- PrOs2 [Fd-3m]: r²SCAN plasma frequency 4.10 eV, root-mean-square Fermi velocity 3.24 ×10⁵ m/s, resistivity–mean free path product (ρλ) 10.9 ×10⁻¹⁶ Ω m²
- LiBa2Fe2N3 [C2/c, #15]: r²SCAN net spin moment 0.00 μB/atom
- Cs3TeSe [P-6, #174]: r²SCAN+SOC VB spin splitting 0.00 meV, k-linear spin-splitting coefficient of the valence band 0.14 eV Å, spin-splitting energy ΔE (CB) 0.00 meV
- Sr4Al5Si [Amm2, #38]: PBEsol density of states N(E) averaged over approximately E_F ± 0.2 eV 0.592 states/eV per atom
- ZrNbCB [P4/mmm, #123]: PBEsol ρ(300 K) 28.5 μΩ·cm
- CaMg5Sb4 [P-3m1, #164]: r²SCAN+rVV10 shifted to the HSE06 gap calculated offset of the absorption onset above the band gap 1.24 eV, optical absorption edge at 10 μm⁻¹ (direct transitions only) 2.45 eV, direct optical absorption coefficient α at λ = 589 nm 2.5 per μm, ideal solar cell efficiency for a 0.5 μm thick absorber with direct absorption only 6.4 %
- Co2FePaO6 [R3, #146]: r²SCAN+U E_above_hull 70 meV per atom, theoretical density 7.14 g/cm³, ΔH_f (incl. SOC) -2.255 eV atom⁻¹
- YMo16O44 [P1]: r²SCAN+U net spin moment 0.02 μB/atom
- La2CdIn5 [I4/mmm, #139]: r²SCAN Fermi-level DOS projected onto La 5d orbitals (per eV per La atom) 0.77, Fermi-level DOS projected onto La 4f orbitals (per eV per La atom) 0.12, Fermi-level DOS projected onto Cd 4d orbitals (per eV per Cd atom) 0.010, Fermi-level DOS projected onto In 5s orbitals (per eV per In atom) 0.079, Fermi-level DOS projected onto In 5p orbitals (per eV per In atom) 0.31
- Sc2RhB6 [Pbam, #55]: r²SCAN d_NN(B–B) 1.72 Å, nearest-neighbour Rh–B distance 2.27 Å, nearest-neighbour Sc–B distance 2.48 Å
- YCu2Ge2 [I4/mmm, #139], Cu 2p XPS peak, reference: copper, in space group 225: r²SCAN XPS binding energy referenced to E_F 933.45 eV, chemical shift of the core level 0.75 eV, core-level shift excluding final-state screening 0.73 eV, screening contribution to ΔE_B 0.02 eV
- NiSb2(110) [Pnnm] contact on KNdTe2(0001) [R-3m]: r²SCAN+rVV10 with HSE06 band edges (remark: this method failed a lab check: a barrier's change between two metals on one substrate; 4f levels left out) barrier height Φ_Bn 1.67 eV, barrier height Φ_Bp -0.0796 eV
- Sc3RuRh2Si3 [Amm2, #38]: r²SCAN plasma frequency 4.50 eV, root-mean-square Fermi velocity 5.86 ×10⁵ m/s, resistivity–mean free path product (ρλ) 14.9 ×10⁻¹⁶ Ω m², smallest intraband plasma frequency 1.63 eV, Drude plasma energy (maximum over directions) 7.41 eV, resistivity × MFP along the best axis 5.73 ×10⁻¹⁶ Ω m²
- TiAgSn [F-43m, #216]: HSE06 (remark: not the ground state) lowest zone-center optical phonon frequency (negative if imaginary) 173.3 1/cm
- NaCl(110) [Fm-3m] on top of Pb2O3(100) [P21/c]: r²SCAN+rVV10 with HSE06 band edges ΔE_v (NaCl relative to Pb2O3) -1.64 eV, ΔE_c (NaCl relative to Pb2O3) 3.06 eV
- Ti3Mo2Pt [P4/mmm, #123]: r²SCAN calculated energy gap including spin-orbit interaction 0.00 eV